Within r²SCAN+U, Rb<sub>2</sub>NaCrO<sub>4</sub> in P2<sub>1</sub> is found to have a T<sub>Curie</sub> of 8.8 K, a mean-field critical temperature of 12 K, a Weiss temperature θ<sub>W</sub> of 12 K, a magnon energy bandwidth of 9.1 meV, a D<sub>sw</sub> of 28 meV Å² and an exchange stiffness parameter of 0.08 pJ/m.
Sn(PO4)F in Pnma was studied in r2SCAN, where its phonon contribution to the Helmholtz free energy (T = 50 K) equals 86 meV/atom, its phonon contribution to the Helmholtz free energy (T = 100 K) equals 85 meV/atom, its phonon contribution to the Helmholtz free energy (T = 200 K) equals 76 meV/atom, its phonon contribution to the Helmholtz free energy (T = 298 K) equals 61 meV/atom, its phonon contribution to the Helmholtz free energy (T = 600 K) equals -17 meV/atom and its phonon contribution to the Helmholtz free energy (T = 1000 K) equals -173 meV/atom.
(H<sub>3</sub>O)<sub>2</sub>ZrF<sub>6</sub> in C2/c was studied in r²SCAN+rVV10, where its highest phonon frequency ω<sub>max</sub> equals 3130 cm-1, its zone-center wavenumber ν<sub>LO</sub> of the highest longitudinal mode equals 3122 cm-1, its phonon band centre equals 855 cm-1, its Debye temperature from the mean lattice vibrational frequency equals 1640 K, its maximum phonon gap equals 1050 cm-1 and its ZPVE equals 159.0 meV/atom.
Within r²SCAN+U, CsRbPuBr<sub>6</sub> in Cc is found to have a normalized first moment of the occupied Pu 5f projected density of states about the VBM of -1.68 eV, a number of electrons in occupied 4p states per Br atom of 5.4 and a normalized first moment of the occupied Br 4p projected density of states about the VBM of -1.20 eV.
Within r²SCAN+rVV10 and r²SCAN, BaSrAg<sub>2</sub>P<sub>2</sub> in P-3m1 is found to have a position of the strongest infrared absorption band of 227 cm-1, a maximum IR mode intensity of 1474 km/mol, a total intensity of the IR-active modes of 2358 km/mol and a highest longitudinal-optic (LO) polar mode frequency of 271 cm-1.
A free-standing 2D crystal of InGaS<sub>2</sub>Se in Cmc2<sub>1</sub> (1-layer-thick film) was studied in SCAN+rVV10, where its VBM depth below vacuum equals 6.9 eV.
FeSi-type PtAl (under uniaxial strain of +2.4% in the [111] direction) was studied in MEAM (force field), where its strain energy equals 3.574 meV/atom and its uniaxial normal stress (compression negative) equals 3.062 GPa.
Sr<sub>2</sub>Pb(OH)<sub>8</sub> in P2<sub>1</sub>/c was studied in r2SCAN, where its number of electrons in occupied 6s states per Pb atom equals 0.9, its normalized first moment of the occupied Pb 6s projected density of states about the VBM equals -7.03 eV, its number of electrons in occupied 6p states per Pb atom equals 1.0, its normalized first moment of the occupied Pb 6p projected density of states about the VBM equals -3.39 eV, its number of electrons in occupied 2p states per O atom equals 5.1 and its normalized first moment of the occupied O 2p projected density of states about the VBM equals -1.93 eV.